| Crystal | Theory | Remark | Result |
|---|---|---|---|
| orthorhombic ScAlN$_{2}$(110) [wurtzite (10-10)]/hexagonal CdS(11$\bar{2}$0) stack | r2SCAN+rVV10 | - | work of separation per unit area 1.18 J/m^2; minimum interfacial distance 2.16 angstrom; interface dipole potential step ΔV -1.45 eV |
| cubic LaSe(100)/fcc Cu(111) stack | r2SCAN+rVV10 | - | work of separation per unit area 1.73 J/m^2; minimum interfacial distance 2.75 angstrom; contact potential V$_{c}$ -2.68 eV |
| orthorhombic Zr$_{2}$Se(010)/zircon-type YVO$_{4}$(100) stack | r2SCAN+rVV10 | this method failed a lab check: work of separation | work of separation per unit area 2.35 J/m^2 |
| β-Ta$_{2}$N(0001)/face-centered cubic Ag(111) stack | r2SCAN+rVV10 | - | work of separation per unit area 3.24 J/m^2; minimum interfacial distance 2.70 angstrom; contact potential V$_{c}$ 0.51 eV |
| α-Ti$_{3}$AlC$_{2}$(0001)/hexagonal Hf$_{5}$Ge$_{3}$(0001) stack | r2SCAN+rVV10 | - | work of separation per unit area 3.80 J/m^2; minimum interfacial distance 2.67 angstrom; contact potential V$_{c}$ 0.65 eV |
| Pm-3n V3Sn(100) on P42/mnm Bi2MgO6(100) | r2SCAN+rVV10 | this method failed a lab check: work of separation | work of separation per unit area 6.39 J/m^2 |
| columbite MgNb$_{2}$O$_{6}$(100)/orthorhombic Ca$_{2}$SiO$_{4}$(010) stack | r2SCAN+rVV10 | - | work of separation per unit area 1.89 J/m^2; minimum interfacial distance 1.88 angstrom; interface dipole potential step ΔV 0.07 eV |
| cubic LaB$_{6}$(111)/cubic ZnGa$_{2}$O$_{4}$(111) stack | r2SCAN+rVV10 | this method failed a lab check: work of separation | work of separation per unit area 1.97 J/m^2 |
| cubic Ca$_{3}$SnO(110)/α-BiNbO$_{4}$(110) stack | r2SCAN+rVV10 | - | work of separation per unit area 2.11 J/m^2; minimum interfacial distance 2.07 angstrom; interface dipole potential step ΔV -2.27 eV |
| Pt$_{3}$Sn(111)/molybdite-structured MoO$_{3}$(100) stack | r2SCAN+rVV10 | this method failed a lab check: a work of adhesion's change between two substrates | interface separation energy 0.64 J/m^2; W$_{ad}$ (capped at 2γ_metal) 0.64 J/m^2; Young contact angle θ$_{Y}$ 129 deg |
| NaCl-type NaH(100)/wurtzite-stannite Cu$_{2}$MgSiSe$_{4}$(110) stack | r2SCAN+rVV10 | - | work of separation per unit area 0.413 J/m^2; minimum interfacial distance 1.61 angstrom; interface dipole potential step ΔV -1.71 eV |
| cubic PbSe(110)/wurtzite-derived Mg$_{2}$PN$_{3}$(100) stack | r2SCAN+rVV10 | - | work of separation per unit area 0.778 J/m^2; minimum interfacial distance 2.38 angstrom; interface dipole potential step ΔV 1.11 eV |
| cubic TbHg(100)/cubic ZnSe(100) stack | r2SCAN+rVV10 | this method failed a lab check: work of separation | work of separation per unit area 2.64 J/m^2 |
| P6/mmm LaGa2(0001) on P63/mcm Ti5Si3(0001) | r2SCAN+rVV10 | - | work of separation per unit area 3.36 J/m^2; minimum interfacial distance 2.56 angstrom; contact potential V$_{c}$ 1.42 eV |
| cubic Ge(111)/cubic SrF$_{2}$(111) stack | r2SCAN+rVV10 | - | work of separation per unit area 0.359 J/m^2; minimum interfacial distance 3.38 angstrom; interface dipole potential step ΔV 0.0850 eV |
| cubic BaTe(100)/cubic SrTe(100) stack | r2SCAN+rVV10 | - | work of separation per unit area 0.799 J/m^2; minimum interfacial distance 3.41 angstrom; interface dipole potential step ΔV -0.142 eV |
| C2/c CaAl4O7(110) on I4/mmm RbAgO(110) | r2SCAN+rVV10 | - | work of separation per unit area 1.53 J/m^2; minimum interfacial distance 1.76 angstrom; interface dipole potential step ΔV 2.94 eV |
| orthorhombic YGe$_{3}$(010)/tetragonal BaTiO$_{3}$(100) stack | r2SCAN+rVV10 | this method failed a lab check: work of separation | work of separation per unit area 3.39 J/m^2 |
| W(110) on Ta-ended TaN(10−11) (tungsten carbide structure) | r2SCAN+rVV10 | - | interface separation energy 5.33 J/m^2; W$_{ad}$ (capped at 2γ_metal) 5.33 J/m^2; Young contact angle θ$_{Y}$ 69 deg; equilibrium interfacial distance d$_{0}$ 2.24 angstrom |
| β′-TaRu(101)/rhombohedral RbSmSe$_{2}$(10$\bar{1}$4) stack | r2SCAN+rVV10 | this method failed a lab check: work of separation | work of separation per unit area 1.16 J/m^2 |
| orthorhombic Ca$_{2}$Si(001)/tetragonal Nd$_{2}$O$_{2}$Te(101) stack | r2SCAN+rVV10 | - | work of separation per unit area 0.90 J/m^2; minimum interfacial distance 2.28 angstrom; interface dipole potential step ΔV 1.64 eV |
| tetragonal PbTiO$_{3}$(100)/tetragonal ThOSe(001) stack | r2SCAN+rVV10 | - | work of separation per unit area 0.67 J/m^2; minimum interfacial distance 2.80 angstrom; interface dipole potential step ΔV 0.69 eV |
| P63/mmc K3As(10-10) on F-43m InP(110) | r2SCAN+rVV10 | - | work of separation per unit area 0.601 J/m^2; minimum interfacial distance 2.76 angstrom; interface dipole potential step ΔV -2.28 eV |
| tetragonal AlInP$_{2}$(100) [zincblende (110)]/β-Mg$_{2}$Si(111) stack | r2SCAN+rVV10 | - | work of separation per unit area 0.907 J/m^2; minimum interfacial distance 2.46 angstrom; interface dipole potential step ΔV 1.55 eV |
| Ag(001)/cubic perovskite-structured KTaO$_{3}$(110) stack | r2SCAN+rVV10 | this method failed a lab check: a work of adhesion's change between two substrates | interface separation energy 0.63 J/m^2; W$_{ad}$ (capped at 2γ_metal) 0.63 J/m^2; Young contact angle θ$_{Y}$ 121 deg |
| I4/mmm MoSi2(101) on I41/a SrAu2O4(112) | r2SCAN+rVV10 | this method failed a lab check: work of separation | work of separation per unit area 3.59 J/m^2 |
| P-3m1 La2O2S(01-11) on C2/c BiVO4(11-1) | r2SCAN+rVV10 | - | work of separation per unit area 0.64 J/m^2; minimum interfacial distance 2.11 angstrom; interface dipole potential step ΔV -0.16 eV |
| orthorhombic CoAsS(010)/kesterite Cu$_{2}$ZnSnS$_{4}$(100) stack | r2SCAN+rVV10 | - | work of separation per unit area 0.888 J/m^2; minimum interfacial distance 2.21 angstrom; interface dipole potential step ΔV 0.293 eV |
| Cmcm CaSO4(100) on I41/amd CaCrO4(100) | r2SCAN+rVV10 | - | work of separation per unit area 0.935 J/m^2; minimum interfacial distance 2.35 angstrom; interface dipole potential step ΔV -0.00514 eV |
| R-3m Th3N4(01-15) on Pm-3m LaAlO3(110) | r2SCAN+rVV10 | - | work of separation per unit area 1.76 J/m^2; minimum interfacial distance 1.99 angstrom; interface dipole potential step ΔV -0.62 eV |
| β-Ba$_{2}$TiO$_{4}$(001)/rhombohedral Ba$_{2}$NF(10$\bar{1}$4) stack | r2SCAN+rVV10 | - | work of separation per unit area 0.66 J/m^2; minimum interfacial distance 2.66 angstrom; interface dipole potential step ΔV -0.28 eV |
| Rh(111)/rock salt-structured KCl(001) stack | r2SCAN+rVV10 | this method failed a lab check: a work of adhesion's change between two substrates | interface separation energy 0.520 J/m^2; W$_{ad}$ (capped at 2γ_metal) 0.524 J/m^2; Young contact angle θ$_{Y}$ 143 deg |